Simulation summary

r2SCAN+U run on manganese(III) carbonate (P1, triclinic) finished: stiffness matrix element C24 = -10.2 GPa, stiffness matrix element C25 = -11.2 GPa, stiffness matrix element C26 = -6.0 GPa, stiffness matrix element C34 = -6.6 GPa, stiffness matrix element C35 = -0.1 GPa, stiffness matrix element C36 = -8.3 GPa
r2SCAN+U+rVV10 run on cesium hexachlorotitanate(III) (C2/c, monoclinic) finished: stiffness matrix element C46 = -0.8 GPa
DFT-r2SCAN run on CaPd₂P₂ (I4/mmm, tetragonal) finished: stiffness matrix element C11 = 189 GPa, stiffness matrix element C12 = 64.4 GPa, stiffness matrix element C13 = 97.5 GPa, stiffness matrix element C33 = 210 GPa, stiffness matrix element C44 = 59.7 GPa, stiffness matrix element C66 = 34.1 GPa
r2SCAN+U run on La₂Mo₂O₇ (I4₁/a, tetragonal) finished: stiffness matrix element C16 = 0.3 GPa
DFT-r2SCAN run on Ho₂NiAs₂ (P6₃/mmc, hexagonal) finished: stiffness matrix element C11 = 186 GPa, stiffness matrix element C12 = 83.7 GPa, stiffness matrix element C13 = 69.2 GPa, stiffness matrix element C33 = 143 GPa, stiffness matrix element C44 = 66.6 GPa
r2SCAN+rVV10 run on Ca₂ZnBiAs (P2₁/m, monoclinic) finished: stiffness matrix element C46 = 0.6 GPa
r2SCAN+rVV10 run on Np₂Cl₈F (P-1, triclinic) finished: stiffness matrix element C11 = 17.8 GPa, stiffness matrix element C12 = 5.9 GPa, stiffness matrix element C13 = 7.8 GPa, stiffness matrix element C22 = 28.5 GPa, stiffness matrix element C23 = 18.8 GPa, stiffness matrix element C33 = 47.5 GPa
r2SCAN+U run on spodiosite-type Ca₂CrO₄Cl finished: stiffness matrix element C44 = 39.2 GPa, stiffness matrix element C55 = 26.3 GPa, stiffness matrix element C66 = 37.5 GPa
r2SCAN+rVV10 run on BaCaMgTe3 (Cmcm) (remark: elastically unstable) finished: stiffness matrix element C11 = 66.4 GPa, stiffness matrix element C12 = 24.9 GPa, stiffness matrix element C13 = 16.4 GPa, stiffness matrix element C22 = 50.7 GPa, stiffness matrix element C23 = 13.1 GPa, stiffness matrix element C33 = 48.7 GPa
DFT-r2SCAN run on Ta₂Nb₂Pd (Fmmm, orthorhombic) finished: stiffness matrix element C11 = 227 GPa, stiffness matrix element C12 = 168 GPa, stiffness matrix element C13 = 172 GPa, stiffness matrix element C22 = 230 GPa, stiffness matrix element C23 = 162 GPa, stiffness matrix element C33 = 279 GPa
r2SCAN+U run on Sr₆MgW₄O₁₈ (P1, triclinic) finished: stiffness matrix element C44 = 40.7 GPa, stiffness matrix element C55 = 48.2 GPa, stiffness matrix element C66 = 39.2 GPa, stiffness matrix element C14 = -8.2 GPa, stiffness matrix element C15 = -5.9 GPa, stiffness matrix element C16 = 17.2 GPa
DFT-r2SCAN run on Mg₂Ni₃Sn (P6₃/mmc, hexagonal) finished: stiffness matrix element C11 = 197 GPa, stiffness matrix element C12 = 69.1 GPa, stiffness matrix element C13 = 75.4 GPa, stiffness matrix element C33 = 230 GPa, stiffness matrix element C44 = 38.0 GPa
DFT-r2SCAN run on MgAu₂ZnGa (P3m1, trigonal) finished: stiffness matrix element C11 = 138 GPa, stiffness matrix element C12 = 63.8 GPa, stiffness matrix element C13 = 62.3 GPa, stiffness matrix element C33 = 213 GPa, stiffness matrix element C44 = 19.3 GPa, stiffness matrix element C14 = -1.7 GPa
DFT-r2SCAN run on Pd₅AgSb (P4/mmm, tetragonal) finished: stiffness matrix element C11 = 176 GPa, stiffness matrix element C12 = 122 GPa, stiffness matrix element C13 = 134 GPa, stiffness matrix element C33 = 181 GPa, stiffness matrix element C44 = 62.5 GPa, stiffness matrix element C66 = 51.6 GPa
DFT-r2SCAN run on Zr₂CoIrSb₂ (Pm, monoclinic) finished: stiffness matrix element C44 = 83.9 GPa, stiffness matrix element C55 = 83.8 GPa, stiffness matrix element C66 = 77.4 GPa, stiffness matrix element C15 = 5.8 GPa, stiffness matrix element C25 = -3.8 GPa, stiffness matrix element C35 = 0.8 GPa
DFT-r2SCAN run on scheelite-type potassium pertechnetate finished: stiffness matrix element C16 = -4.0 GPa
DFT-r2SCAN run on Zr6C5 (C2/m) finished: stiffness matrix element C44 = 148 GPa, stiffness matrix element C55 = 150 GPa, stiffness matrix element C66 = 145 GPa, stiffness matrix element C15 = -7.2 GPa, stiffness matrix element C25 = 10.9 GPa, stiffness matrix element C35 = 1.0 GPa
DFT-r2SCAN run on Ba3(BO3)2 (C2/m) finished: stiffness matrix element C11 = 157 GPa, stiffness matrix element C12 = 43.6 GPa, stiffness matrix element C13 = 40.8 GPa, stiffness matrix element C22 = 144 GPa, stiffness matrix element C23 = 52.7 GPa, stiffness matrix element C33 = 54.2 GPa
DFT-r2SCAN run on NbMnFeSn (F-43m, cubic) finished: stiffness matrix element C11 = 197 GPa, stiffness matrix element C12 = 104 GPa, stiffness matrix element C44 = 96.8 GPa
DFT-r2SCAN run on Y₂RuRh₃Si₄ (P-4m2, tetragonal) finished: stiffness matrix element C11 = 286 GPa, stiffness matrix element C12 = 121 GPa, stiffness matrix element C13 = 102 GPa, stiffness matrix element C33 = 262 GPa, stiffness matrix element C44 = 96.3 GPa, stiffness matrix element C66 = 134 GPa
DFT-r2SCAN run on Ca₂Ni₂Ge₂N (C2/m, monoclinic) finished: stiffness matrix element C46 = 15.1 GPa
DFT-r2SCAN run on Zr₄Ru₂In₅ (P2/m, monoclinic) finished: stiffness matrix element C46 = 2.0 GPa
r2SCAN+rVV10 run on Rb2Se2 (P-62m) finished: stiffness matrix element C11 = 29.4 GPa, stiffness matrix element C12 = 17.0 GPa, stiffness matrix element C13 = 11.4 GPa, stiffness matrix element C33 = 19.7 GPa, stiffness matrix element C44 = 10.4 GPa
DFT-r2SCAN run on NiGeP₃ (Cc, monoclinic) finished: stiffness matrix element C46 = -7.0 GPa